| Crystal | Space group | System | Method | Result |
|---|---|---|---|---|
| Co6O7 | C2/m | - | r2SCAN+U+rVV10 | volumetric mass density 5.72 g cm⁻³; energy relative to competing phases 140 meV/atom |
| rhombohedral Hf2BTe | R-3m | - | r2SCAN | minimum Hf–B interatomic distance 2.41 Å; minimum Hf–Te interatomic distance 2.98 Å |
| HgZnTeSe | R3m | - | HSE06+D3 | magnetic moment 0.00 μB per atom |
| rhombohedral ordered MgSe0.75S0.25 | R3m | n-type conduction | r2SCAN with spin–orbit coupling | maximum PF/τ at 300 K with a Seebeck coefficient of at least 100 μV/K in magnitude 2.0 ×10¹⁰ W/(m K² s); maximum PF/τ at 600 K with a Seebeck coefficient of at least 100 μV/K in magnitude 5.7 ×10¹⁰ W/(m K² s) |
| rhombohedral Al3NaRb2F12 | R-3m | - | r2SCAN shifted to the HSE06 gap | n(E ⊥ c) at 589 nm 1.38; n (E ∥ c, λ = 589 nm) 1.37 |
| tetragonal GaZr | I4_1/amd | - | r2SCAN | percentage lattice strain Δa/a at 1% volume dilatation 0.35; percentage lattice strain Δc/c at 1% volume dilatation 0.29 |
| Cd3MgSe2S2 | R3m | 4 + 4 superlattice | HSE06 | cell volume per atom 26.5 Å³/atom |
| triclinic CsHS6 | P-1 | - | r2SCAN+rVV10 | average Bader volume of Cs 37.0 Å3; average Bader volume of H 4.0 Å3; average Bader volume of S 25.7 Å3 |
| orthorhombic PtMo | Pmma | biaxially strained by -0.8% in the (010) plane | PBEsol | softest optical mode frequency at q = 0 (negative if unstable) 98.02 cm^-1 |
| monoclinic SnPb7S6Se2 | C2/m | biaxially strained by -1.5% in the (100) plane | PBEsol | calculated VBM–CBM gap 0.00 eV |
| hexagonal silica | P6_322 | - | rev-vdW-DF2 | softest optical mode frequency at q = 0 (negative if unstable) 96.74 cm^-1 |
| MgPt2Zn4 | P42/mnm | - | r2SCAN | rigidity modulus 23 GPa; Young's modulus E 64 GPa |